Compound  Symmetry  Method  Result
ZnPt5Te  P4/mmm  r2SCAN meta-GGA  Vzz(Zn) -0.50 ×10²¹ V/m²; EFG asymmetry (Zn) 0.00; abs(CQ) for Zn 1.48 MHz; Zn NQR frequency ν_NQR (highest line) 0.443 MHz; EFG asymmetry (Te) 0.00
TiZnCs2Se4  Fddd  r²SCAN+rVV10  Vzz(Se) 12.3 ×10²¹ V/m²; EFG asymmetry (Se) 0.17
Y(OH)Se  P21/m  r2SCAN meta-GGA  Vzz(H) 4.02 ×10²¹ V/m²; EFG asymmetry (H) 0.01; abs(CQ) for H 0.277 MHz; H NQR frequency ν_NQR (highest line) 0.209 MHz; Vzz(Se) 3.15 ×10²¹ V/m²; EFG asymmetry (Se) 0.51
PtSi  P6_3/mmc  r2SCAN meta-GGA  Vzz(Si) 1.16 ×10²¹ V/m²; EFG asymmetry (Si) 0.00
colusite-type TiCu13Sb3S16  -  r2SCAN meta-GGA  Vzz(Ti) 0.00 ×10²¹ V/m²; Vzz(Sb) 0.019 ×10²¹ V/m²; EFG asymmetry (Sb) 0.00; abs(CQ) for Sb 0.248 MHz; Sb NQR frequency ν_NQR (highest line) 0.074 MHz
CeSrNa2O4  P2/m  r2SCAN meta-GGA  Vzz(Sr) 8.63 ×10²¹ V/m²; EFG asymmetry (Sr) 0.70; abs(CQ) for Sr 63.6 MHz; Sr NQR frequency ν_NQR (highest line) 10.2 MHz; Vzz(Ce) 18.2 ×10²¹ V/m²; EFG asymmetry (Ce) 0.42
EuCO3  Pnma  r2SCAN meta-GGA  Vzz(Eu) 2.64 ×10²¹ V/m²; EFG asymmetry (Eu) 0.14; abs(CQ) for Eu 57.5 MHz; Eu NQR frequency ν_NQR (highest line) 17.2 MHz; Vzz(C) 2.88 ×10²¹ V/m²; EFG asymmetry (C) 0.02
NbSc2  C2/m  r2SCAN meta-GGA  Vzz(Nb) -5.75 ×10²¹ V/m²; EFG asymmetry (Nb) 0.66; abs(CQ) for Nb 44.5 MHz; Nb NQR frequency ν_NQR (highest line) 7.15 MHz
BiSn2Mg  P2_1/m  r²SCAN+rVV10  Vzz(Mg) -0.53 ×10²¹ V/m²; EFG asymmetry (Mg) 0.84; abs(CQ) for Mg 2.54 MHz; Mg NQR frequency ν_NQR (highest line) 0.688 MHz; Vzz(Bi) 55.3 ×10²¹ V/m²; EFG asymmetry (Bi) 0.55
NiPt2Au  R-3m  r2SCAN meta-GGA  Vzz(Ni) -1.77 ×10²¹ V/m²; EFG asymmetry (Ni) 0.00; abs(CQ) for Ni 6.94 MHz; Ni NQR frequency ν_NQR (highest line) 3.47 MHz
Pd9RhMn2  P4/mmm  r2SCAN meta-GGA  Vzz(Mn) 0.07 ×10²¹ V/m²; EFG asymmetry (Mn) 0.00; abs(CQ) for Mn 0.527 MHz; Mn NQR frequency ν_NQR (highest line) 0.158 MHz
RhNiTi6  I4/mmm  r2SCAN meta-GGA  Vzz(Ni) -2.34 ×10²¹ V/m²; EFG asymmetry (Ni) 0.00; abs(CQ) for Ni 9.15 MHz; Ni NQR frequency ν_NQR (highest line) 4.58 MHz; Vzz(Rh) -5.65 ×10²¹ V/m²; EFG asymmetry (Rh) 0.00
MoYBa2O6  C2/m  r²SCAN+U  Vzz(Mo) 6.83 ×10²¹ V/m²; EFG asymmetry (Mo) 0.08; abs(CQ) for Mo 3.63 MHz; Mo NQR frequency ν_NQR (highest line) 1.09 MHz
SnMgSe2  R-3m  r2SCAN meta-GGA  Vzz(Mg) 0.21 ×10²¹ V/m²; EFG asymmetry (Mg) 0.00; abs(CQ) for Mg 1.01 MHz; Mg NQR frequency ν_NQR (highest line) 0.303 MHz; Vzz(Sn) 0.137 ×10²¹ V/m²; EFG asymmetry (Sn) 0.00
Pt2KS3  R-3m  r2SCAN meta-GGA  Vzz(K) -1.95 ×10²¹ V/m²; EFG asymmetry (K) 0.00; abs(CQ) for K 2.84 MHz; K NQR frequency ν_NQR (highest line) 1.42 MHz; Vzz(S) -6.40 ×10²¹ V/m²; EFG asymmetry (S) 0.33
SnPdSc2  P2_1/m  r2SCAN meta-GGA  Vzz(Pd) 4.80 ×10²¹ V/m²; EFG asymmetry (Pd) 0.17; abs(CQ) for Pd 76.6 MHz; Pd NQR frequency ν_NQR (highest line) 22.8 MHz; Vzz(Sn) 9.89 ×10²¹ V/m²; EFG asymmetry (Sn) 0.07